Sc2Zn5Al in Amm2; r²SCAN; V_zz(Al): 2.00 ×10²¹ V/m²; asymmetry parameter η of the Al EFG tensor: 0.45; Al NQCC (absolute value): 7.08 MHz; max. NQR freq. (Al): 2.05 MHz
Sr₆RhPd in #12; r2SCAN+rVV10; V_zz(Rh): -0.47 ×10²¹ V/m²; asymmetry parameter η of the Rh EFG tensor: 0.85; V_zz(Pd): -1.70 ×10²¹ V/m²; asymmetry parameter η of the Pd EFG tensor: 0.58; Pd NQCC (absolute value): 27.1 MHz; max. NQR freq. (Pd): 7.69 MHz
La₄Ni₃Sn in #25; r²SCAN; V_zz(Sn): 3.69 ×10²¹ V/m²; asymmetry parameter η of the Sn EFG tensor: 0.85
Rb₃K₄NaBr₈ in #166; r2SCAN+rVV10; V_zz(Rb): 1.19 ×10²¹ V/m²; asymmetry parameter η of the Rb EFG tensor: 0.50; Rb NQCC (absolute value): 3.83 MHz; max. NQR freq. (Rb): 2.00 MHz; V_zz(Na): -0.091 ×10²¹ V/m²; asymmetry parameter η of the Na EFG tensor: 0.00
Fe₆IrGe in #123; r²SCAN; V_zz(Ge): 1.12 ×10²¹ V/m²; asymmetry parameter η of the Ge EFG tensor: 0.00; Ge NQCC (absolute value): 5.30 MHz; max. NQR freq. (Ge): 0.883 MHz
RaZn₂O₃ in #139; r²SCAN; V_zz(Ra): 32.5 ×10²¹ V/m²; asymmetry parameter η of the Ra EFG tensor: 0.00; V_zz(Zn): 2.12 ×10²¹ V/m²; asymmetry parameter η of the Zn EFG tensor: 0.00; Zn NQCC (absolute value): 6.26 MHz; max. NQR freq. (Zn): 1.88 MHz
ScGaAl₂O₆ in #15; r²SCAN; V_zz(Sc): 2.83 ×10²¹ V/m²; asymmetry parameter η of the Sc EFG tensor: 0.45; Sc NQCC (absolute value): 15.1 MHz; max. NQR freq. (Sc): 3.16 MHz; V_zz(Ga): -8.11 ×10²¹ V/m²; asymmetry parameter η of the Ga EFG tensor: 0.35
MnRh₄Zn₃ in #47; r²SCAN; V_zz(Mn): 0.88 ×10²¹ V/m²; asymmetry parameter η of the Mn EFG tensor: 0.23; Mn NQCC (absolute value): 7.02 MHz; max. NQR freq. (Mn): 2.08 MHz
RbSn in #142; r²SCAN; V_zz(Sn): -4.77 ×10²¹ V/m²; asymmetry parameter η of the Sn EFG tensor: 0.73
AlW₂MoO₈ in #13; r2SCAN+U; V_zz(Mo): 6.85 ×10²¹ V/m²; asymmetry parameter η of the Mo EFG tensor: 0.19; Mo NQCC (absolute value): 3.64 MHz; max. NQR freq. (Mo): 1.09 MHz
Ba₂PdPtGa₆ in #166; r²SCAN; V_zz(Ga): -7.83 ×10²¹ V/m²; asymmetry parameter η of the Ga EFG tensor: 0.92; Ga NQCC (absolute value): 32.4 MHz; max. NQR freq. (Ga): 18.3 MHz
EuLuSi4N7 in P63mc; r²SCAN; V_zz(Eu): 0.20 ×10²¹ V/m²; asymmetry parameter η of the Eu EFG tensor: 0.00; Eu NQCC (absolute value): 4.44 MHz; max. NQR freq. (Eu): 1.33 MHz; V_zz(Lu): -2.45 ×10²¹ V/m²; asymmetry parameter η of the Lu EFG tensor: 0.00